{"compound": "Nb2WMo", "space_group": "P4mm", "method": "TM", "cell volume V [Å³]": 66.51, "number of formula units Z": 1}
{"compound": "ST12 Ge", "method": "DFT-r2SCAN", "volume of the unit cell (12 atoms) [Å³]": 251.3, "volume per atom [Å³]": 20.94}
{"compound": "Zn3STe2", "space_group": "Imm2", "method": "DFT-r2SCAN", "unit cell volume (12 atoms) [Å³]": 303.4}
{"compound": "TaPdZn2", "space_group": "P4/mmm", "method": "r²SCAN+SOC", "conventional cell volume [Å³]": 59.36, "number of formula units Z": 1}
{"compound": "Ta4NbN5", "space_group": "P-6m2", "method": "PET-OMat-S (machine-learned potential)", "unit cell volume [Å³]": 109.8, "number of formula units Z": 1}
{"compound": "La2AlRhO6", "space_group": "P21/c", "method": "DFT-r2SCAN", "cell volume [Å³]": 234.2, "number of atoms in the cell": 20, "volume per atom [Å³]": 11.71}
{"compound": "BaCd2Sb2", "space_group": "P-3m1", "method": "AM05", "volume of the conventional unit cell [Å³]": 159.6, "number of formula units Z": 1}
{"compound": "Ba2AuAs", "space_group": "Fm-3m", "method": "GAM", "unit cell volume [Å³]": 555.4, "number of formula units Z": 4, "volume per atom [Å³]": 34.71}
{"compound": "PtAu4Ag4", "space_group": "I4/mmm", "method": "EAM (force field)", "unit cell volume [Å³]": 296.2, "number of atoms in the cell": 18}
{"compound": "Sn3C2Ge", "space_group": "Imm2", "method": "MACE-MPA-0 (machine-learned potential)", "conventional cell volume [Å³]": 240.2, "number of formula units Z": 2}
{"compound": "YCuGe", "space_group": "P63/mmc", "method": "DFT-r2SCAN", "volume of the conventional unit cell [Å³]": 114.8, "number of formula units Z": 2, "volume per atom [Å³]": 19.13}
{"compound": "AgTe2", "space_group": "Pa-3", "method": "DFT-r2SCAN", "unit cell volume [Å³]": 345.2, "number of formula units Z": 4}
{"compound": "RhAl3", "space_group": "Cmcm", "method": "DFT-r2SCAN", "cell volume V [Å³]": 230.6, "number of formula units Z": 4}
{"compound": "delafossite ScCuO2", "space_group": "R-3m", "method": "DFT-r2SCAN", "unit-cell volume (hexagonal axes) [Å³]": 153.9, "number of formula units Z": 3}
{"compound": "LaPd2Ga", "space_group": "P63/mmc", "method": "DFT-HSE06", "volume of the conventional unit cell [Å³]": 165.1, "number of formula units Z": 2, "volume per atom [Å³]": 20.64}
{"compound": "Y3RhZn8", "space_group": "R3m", "method": "DFT-r2SCAN", "cell volume V (hexagonal axes) [Å³]": 626.4, "number of atoms in the cell": 36}